{"formula": "CuMoO₃", "sg": "P-1, No. 2", "xc": "r2SCAN+U", "D_calc [g/cc]": 6.02, "decomposition energy ΔEd (compound minus competing phases) [meV/atom]": 83}
{"formula": "Cs3Mn3V4O16", "sg": "P-1", "xc": "r2SCAN+U", "D_calc [g/cc]": 3.89, "decomposition energy ΔEd (compound minus competing phases) [meV/atom]": -18}
{"formula": "BaMg₆Zn₂", "sg": "P4/mmm, No. 123", "xc": "vdW-DF-cx", "D_calc [g/cc]": 3.13, "decomposition energy ΔEd (compound minus competing phases) [meV/atom]": 18, "DOS at EF [per eV per atom]": 0.54}
{"formula": "B2O3", "sg": "Aea2", "xc": "r2SCAN", "D_calc [g/cc]": 3.15, "decomposition energy ΔEd (compound minus competing phases) [meV/atom]": 28, "E_coh [eV/atom]": 6.70, "measured": "B2O3 (amorphous): density = 1.83 g/cm³ (vitreous, approximate); B2O3 (phase not stated): cohesive energy = 6.467 eV per atom (heats of formation)"}